Calculated properties

We ran DFT (r2SCAN) on tetragonal TaIrMgO₆ in P4₂nm and found that its electric field gradient V_zz at Mg is -1.03 ×10²¹ V/m², its asymmetry parameter η of the Mg EFG tensor is 0.75, its size of the Mg NMR quadrupolar coupling C_Q is 4.95 MHz, its highest Mg NQR frequency is 1.37 MHz and its electric field gradient V_zz at Ta is 15.1 ×10²¹ V/m².
We ran DFT (r2SCAN) on Pd8Zn2S in Immm and found that its electric field gradient V_zz at Zn is -0.82 ×10²¹ V/m², its asymmetry parameter η of the Zn EFG tensor is 0.27, its size of the Zn NMR quadrupolar coupling C_Q is 2.41 MHz, its highest Zn NQR frequency is 0.714 MHz, its electric field gradient V_zz at S is -1.98 ×10²¹ V/m² and its asymmetry parameter η of the S EFG tensor is 0.40.
When tetragonal NbScBiO₆ in P4₂nm is calculated with DFT (r2SCAN), the electric field gradient V_zz at Bi is 10.5 ×10²¹ V/m², the asymmetry parameter η of the Bi EFG tensor is 0.81, the size of the Bi NMR quadrupolar coupling C_Q is 108 MHz, the highest Bi NQR frequency is 16.9 MHz, the electric field gradient V_zz at Sc is 2.55 ×10²¹ V/m² and the asymmetry parameter η of the Sc EFG tensor is 0.36.
We ran r2SCAN+rVV10 on monoclinic NaGeCl₃ in P2₁/c and found that its electric field gradient V_zz at Na is -0.41 ×10²¹ V/m², its asymmetry parameter η of the Na EFG tensor is 0.53, its size of the Na NMR quadrupolar coupling C_Q is 1.04 MHz, its highest Na NQR frequency is 0.542 MHz, its electric field gradient V_zz at Ge is -8.26 ×10²¹ V/m² and its asymmetry parameter η of the Ge EFG tensor is 0.26.
We ran DFT (r2SCAN) on tetragonal PdNaPS₄ in I4/mcm and found that its electric field gradient V_zz at S is 15.2 ×10²¹ V/m², its asymmetry parameter η of the S EFG tensor is 0.90, its size of the S NMR quadrupolar coupling C_Q is 25.6 MHz and its highest S NQR frequency is 14.4 MHz.
When orthorhombic MnErSi in Pnma is calculated with DFT (r2SCAN), the electric field gradient V_zz at Mn is 1.96 ×10²¹ V/m², the asymmetry parameter η of the Mn EFG tensor is 0.78, the size of the Mn NMR quadrupolar coupling C_Q is 15.6 MHz, the highest Mn NQR frequency is 4.29 MHz, the electric field gradient V_zz at Si is 1.73 ×10²¹ V/m² and the asymmetry parameter η of the Si EFG tensor is 0.41.
We ran DFT (r2SCAN) on rhombohedral Al₂PtBa in R3̄m and found that its electric field gradient V_zz at Ba is -10.1 ×10²¹ V/m², its asymmetry parameter η of the Ba EFG tensor is 0.00, its size of the Ba NMR quadrupolar coupling C_Q is 57.8 MHz, its highest Ba NQR frequency is 28.9 MHz, its electric field gradient V_zz at Al is 3.93 ×10²¹ V/m² and its asymmetry parameter η of the Al EFG tensor is 0.00.
We ran r2SCAN+U on Ba4Y2Cu5FeO14 in Cmmm and found that its electric field gradient V_zz at Ba is 8.94 ×10²¹ V/m², its asymmetry parameter η of the Ba EFG tensor is 0.93, its size of the Ba NMR quadrupolar coupling C_Q is 51.0 MHz, its highest Ba NQR frequency is 29.0 MHz, its electric field gradient V_zz at Y is -1.88 ×10²¹ V/m² and its asymmetry parameter η of the Y EFG tensor is 0.69.
When tetragonal Ni₃CuSe₄ in P4̄m2 is calculated with DFT (r2SCAN), the electric field gradient V_zz at Cu is -0.78 ×10²¹ V/m², the asymmetry parameter η of the Cu EFG tensor is 0.00, the size of the Cu NMR quadrupolar coupling C_Q is 4.17 MHz and the highest Cu NQR frequency is 2.08 MHz.
When Sr2Ag2BiAs in P-6m2 is calculated with r2SCAN+rVV10, the electric field gradient V_zz at Sr is 0.57 ×10²¹ V/m², the asymmetry parameter η of the Sr EFG tensor is 0.00, the size of the Sr NMR quadrupolar coupling C_Q is 4.23 MHz, the highest Sr NQR frequency is 0.705 MHz, the electric field gradient V_zz at Bi is -17.4 ×10²¹ V/m² and the asymmetry parameter η of the Bi EFG tensor is 0.00.
We ran DFT (r2SCAN) on tetragonal ZrY₂LaO in P4/mmm and found that its electric field gradient V_zz at La is -17.0 ×10²¹ V/m², its asymmetry parameter η of the La EFG tensor is 0.00, its size of the La NMR quadrupolar coupling C_Q is 84.6 MHz, its highest La NQR frequency is 18.1 MHz, its electric field gradient V_zz at Y is -7.35 ×10²¹ V/m² and its asymmetry parameter η of the Y EFG tensor is 0.25.
We ran DFT (r2SCAN) on tetragonal Ni₁₀TmSi₂ in P4/nmm and found that its electric field gradient V_zz at Si is -3.07 ×10²¹ V/m² and its asymmetry parameter η of the Si EFG tensor is 0.60.
When rhombohedral Rb₂PbSe₂O₆ in R3̄m is calculated with DFT (r2SCAN), the electric field gradient V_zz at Rb is 1.14 ×10²¹ V/m², the asymmetry parameter η of the Rb EFG tensor is 0.00, the size of the Rb NMR quadrupolar coupling C_Q is 3.69 MHz, the highest Rb NQR frequency is 1.85 MHz, the electric field gradient V_zz at Pb is -3.93 ×10²¹ V/m² and the asymmetry parameter η of the Pb EFG tensor is 0.00.
When KFe2Mo2O10H3 in C2/m is calculated with r2SCAN+U, the electric field gradient V_zz at Mo is -2.39 ×10²¹ V/m², the asymmetry parameter η of the Mo EFG tensor is 0.07, the size of the Mo NMR quadrupolar coupling C_Q is 1.27 MHz and the highest Mo NQR frequency is 0.381 MHz.
We ran r2SCAN+rVV10 on Sr2BiAs2 in P4/mbm and found that its electric field gradient V_zz at Sr is -4.64 ×10²¹ V/m², its asymmetry parameter η of the Sr EFG tensor is 0.96, its size of the Sr NMR quadrupolar coupling C_Q is 34.2 MHz, its highest Sr NQR frequency is 5.25 MHz, its electric field gradient V_zz at Bi is -65.7 ×10²¹ V/m² and its asymmetry parameter η of the Bi EFG tensor is 0.00.
We ran DFT (r2SCAN) on orthorhombic ReLa₃O₈ in Cmcm and found that its electric field gradient V_zz at Re is 6.66 ×10²¹ V/m², its asymmetry parameter η of the Re EFG tensor is 0.43, its size of the Re NMR quadrupolar coupling C_Q is 312 MHz and its highest Re NQR frequency is 90.6 MHz.
When rhombohedral GaBiBa₂O₆ in R3̄m is calculated with DFT (r2SCAN), the electric field gradient V_zz at Bi is -2.90 ×10²¹ V/m², the asymmetry parameter η of the Bi EFG tensor is 0.00, the size of the Bi NMR quadrupolar coupling C_Q is 29.5 MHz and the highest Bi NQR frequency is 4.92 MHz.
We ran r2SCAN+rVV10 on rhombohedral Pb₂SbBr in R3̄m and found that its electric field gradient V_zz at Pb is 8.22 ×10²¹ V/m², its asymmetry parameter η of the Pb EFG tensor is 0.00, its electric field gradient V_zz at Sb is -4.58 ×10²¹ V/m², its asymmetry parameter η of the Sb EFG tensor is 0.00, its size of the Sb NMR quadrupolar coupling C_Q is 60.1 MHz and its highest Sb NQR frequency is 18.0 MHz.
When rhombohedral Zn₄Au₂AgCa in R3̄m is calculated with DFT (r2SCAN), the electric field gradient V_zz at Ca is -0.57 ×10²¹ V/m², the asymmetry parameter η of the Ca EFG tensor is 0.00, the size of the Ca NMR quadrupolar coupling C_Q is 0.562 MHz, the highest Ca NQR frequency is 0.120 MHz, the electric field gradient V_zz at Ag is 0.98 ×10²¹ V/m² and the asymmetry parameter η of the Ag EFG tensor is 0.00.
We ran DFT (r2SCAN) on orthorhombic Rh₃Li₂B₂ in Pbam and found that its electric field gradient V_zz at Li is 0.14 ×10²¹ V/m², its asymmetry parameter η of the Li EFG tensor is 0.53, its size of the Li NMR quadrupolar coupling C_Q is 0.139 MHz, its highest Li NQR frequency is 0.072 MHz, its electric field gradient V_zz at B is -0.15 ×10²¹ V/m² and its asymmetry parameter η of the B EFG tensor is 0.95.
When hexagonal RuY₆Te₂ in P6̄2m is calculated with r2SCAN+rVV10, the electric field gradient V_zz at Ru is 9.21 ×10²¹ V/m², the asymmetry parameter η of the Ru EFG tensor is 0.00, the size of the Ru NMR quadrupolar coupling C_Q is 102 MHz, the highest Ru NQR frequency is 30.7 MHz, the electric field gradient V_zz at Te is -7.69 ×10²¹ V/m² and the asymmetry parameter η of the Te EFG tensor is 0.00.
We ran DFT (r2SCAN) on CaMg8Ir4 in I4/mmm and found that its electric field gradient V_zz at Ca is 0.75 ×10²¹ V/m², its asymmetry parameter η of the Ca EFG tensor is 0.00, its size of the Ca NMR quadrupolar coupling C_Q is 0.737 MHz and its highest Ca NQR frequency is 0.158 MHz.
When KV2O4(IO3)3 in Ima2 is calculated with DFT (r2SCAN), the electric field gradient V_zz at K is 1.74 ×10²¹ V/m², the asymmetry parameter η of the K EFG tensor is 0.10, the size of the K NMR quadrupolar coupling C_Q is 2.53 MHz, the highest K NQR frequency is 1.27 MHz, the electric field gradient V_zz at V is 6.78 ×10²¹ V/m² and the asymmetry parameter η of the V EFG tensor is 0.84.
We ran DFT (r2SCAN) on tetragonal SnCo₂Mg₂ in P4/mbm and found that its electric field gradient V_zz at Mg is 1.46 ×10²¹ V/m², its asymmetry parameter η of the Mg EFG tensor is 0.23, its size of the Mg NMR quadrupolar coupling C_Q is 7.02 MHz, its highest Mg NQR frequency is 2.08 MHz, its electric field gradient V_zz at Co is 6.33 ×10²¹ V/m² and its asymmetry parameter η of the Co EFG tensor is 0.40.
When monoclinic V₂GaO₆ in Cm is calculated with r2SCAN+U, the electric field gradient V_zz at Ga is 9.79 ×10²¹ V/m², the asymmetry parameter η of the Ga EFG tensor is 0.32, the size of the Ga NMR quadrupolar coupling C_Q is 40.5 MHz and the highest Ga NQR frequency is 20.6 MHz.
When orthorhombic Rb₈As₂Se in Immm is calculated with r2SCAN+rVV10, the electric field gradient V_zz at As is -3.98 ×10²¹ V/m², the asymmetry parameter η of the As EFG tensor is 0.19, the size of the As NMR quadrupolar coupling C_Q is 30.0 MHz, the highest As NQR frequency is 15.1 MHz, the electric field gradient V_zz at Se is 6.16 ×10²¹ V/m² and the asymmetry parameter η of the Se EFG tensor is 0.11.
When NaMgPSO3·9H2O in P21 is calculated with r2SCAN+rVV10, the electric field gradient V_zz at Na is -1.07 ×10²¹ V/m², the asymmetry parameter η of the Na EFG tensor is 0.81, the size of the Na NMR quadrupolar coupling C_Q is 2.68 MHz, the highest Na NQR frequency is 1.48 MHz, the electric field gradient V_zz at Mg is -0.25 ×10²¹ V/m² and the asymmetry parameter η of the Mg EFG tensor is 0.81.
We ran r2SCAN+rVV10 on rhombohedral BiLaBa₃S₆ in R3̄c and found that its electric field gradient V_zz at S is 4.48 ×10²¹ V/m², its asymmetry parameter η of the S EFG tensor is 0.24, its size of the S NMR quadrupolar coupling C_Q is 7.52 MHz and its highest S NQR frequency is 3.79 MHz.
When triclinic C₈H₁₁ClCuN₂O₃S in P1̄ is calculated with r2SCAN+rVV10, the electric field gradient V_zz at Cu is -12.4 ×10²¹ V/m², the asymmetry parameter η of the Cu EFG tensor is 0.07, the size of the Cu NMR quadrupolar coupling C_Q is 65.9 MHz, the highest Cu NQR frequency is 33.0 MHz, the electric field gradient V_zz at S is 3.05 ×10²¹ V/m² and the asymmetry parameter η of the S EFG tensor is 0.53.
We ran DFT (r2SCAN) on tetragonal NpOS in P4/nmm and found that its electric field gradient V_zz at O is -0.60 ×10²¹ V/m², its size of the O NMR quadrupolar coupling C_Q is 0.371 MHz, its highest O NQR frequency is 0.111 MHz, its electric field gradient V_zz at S is -3.45 ×10²¹ V/m² and its asymmetry parameter η of the S EFG tensor is 0.11.
When triclinic C₂₂H₁₂MnO₈ in P1̄ is calculated with r2SCAN+rVV10, the electric field gradient V_zz at Mn is -2.37 ×10²¹ V/m², the asymmetry parameter η of the Mn EFG tensor is 0.68, the size of the Mn NMR quadrupolar coupling C_Q is 18.9 MHz and the highest Mn NQR frequency is 5.26 MHz.
We ran r2SCAN+U+rVV10 on orthorhombic TiRbCs₂Br₆ in Pmmn and found that its electric field gradient V_zz at Cs is 3.05 ×10²¹ V/m², its asymmetry parameter η of the Cs EFG tensor is 0.05, its size of the Cs NMR quadrupolar coupling C_Q is 0.253 MHz, its highest Cs NQR frequency is 0.054 MHz, its electric field gradient V_zz at Rb is 1.62 ×10²¹ V/m² and its asymmetry parameter η of the Rb EFG tensor is 0.54.